DFT results

[optB86b-vdW] Sc5Ag4Cd (P4/mmm): cell volume (Z = 1) = 200.3 Å³, volume per atom = 20.03 Å³
[PET-OMAD-S (machine-learned potential)] PdS (P42/mmc, tetragonal): cell volume V = 73.39 Å³, number of atoms in the cell = 4
[GGA-PBEsol] MgHf3N4 (Pm-3m, cubic): cell volume (8 atoms) = 89.12 Å³
[GGA-PBEsol] Ba5Bi2O2 (P4/mmm, tetragonal): unit cell volume (Z = 1) = 297.8 Å³, volume per atom = 33.09 Å³
[PET-OMat-S+D3(BJ) (machine-learned potential)] Ga3Al2As4Sb (R3m): conventional cell volume (hexagonal axes) = 723.2 Å³, number of formula units Z = 3
[PET-OMat-S (machine-learned potential)] Hf4Ir3RhCo4Ga4 (P-43m, cubic): cell volume = 239.6 Å³, number of formula units Z = 1
[vdW-DF-cx] Sc3Zn4Si2 (P-62m): cell volume V (Z = 1) = 146.6 Å³, volume per atom = 16.29 Å³
[MACE-MPA-0 (machine-learned potential)] Sc2AlN3 (P-3m1, trigonal): conventional cell volume = 63.03 Å³, number of atoms in the cell = 6
[PBE+U] Fe6NbPb4O16 (C2): unit cell volume (Z = 2) = 1018 Å³
[r²SCAN] full-Heusler Ru2TiSn: unit cell volume = 244.6 Å³, number of atoms in the cell = 16
[r2SCAN+rVV10] CuNiS2 (Cmc21, orthorhombic): unit cell volume (16 atoms) = 257.9 Å³
[r²SCAN] BaTcSiO5 (Pnnm): cell volume (64 atoms) = 871.0 Å³
[r²SCAN] AgAl16O24 (C2/m, monoclinic): conventional cell volume (82 atoms) = 871.7 Å³
[rev-vdW-DF2] CuZnBi (Cmcm, orthorhombic): unit cell volume (12 atoms) = 244.5 Å³
[SevenNet-0 (machine-learned potential)] La2LuScO6 (P3m1, trigonal): unit cell volume (10 atoms) = 144.9 Å³, volume per atom = 14.49 Å³
[GGA-PBEsol] CdZn4S4Te (R3m, rhombohedral): unit cell volume (hexagonal axes) = 658.0 Å³, number of formula units Z = 3
[GGA-PBEsol] Au7In2Ga2 (C2/m): cell volume = 426.7 Å³, number of formula units Z = 2
[GGA-PBEsol] Nb2CGe MAX phase: volume of the unit cell (8 atoms) = 112.5 Å³
[PET-OMAD-S (machine-learned potential)] HfZr3Se2S6 (C2, monoclinic): unit cell volume (24 atoms) = 556.5 Å³
[r²SCAN] AgIn3 (Pm-3m): cell volume V = 303.2 Å³, number of formula units Z = 3, volume per atom = 25.27 Å³
[r²SCAN] Cd4STe3 (R3m): cell volume V (hexagonal axes) = 783.1 Å³, number of formula units Z = 3, volume per atom = 32.63 Å³
[r²SCAN] (TeOCl2)(Br2) (P1, triclinic): volume of the unit cell = 189.2 Å³, number of atoms in the cell = 6
[r²SCAN] Er2Mn12P7 (P-6, hexagonal): unit cell volume = 292.3 Å³, number of formula units Z = 1
[r²SCAN] Sr2RhCu3As4 (P-4m2): unit cell volume (10 atoms) = 187.0 Å³, volume per atom = 18.70 Å³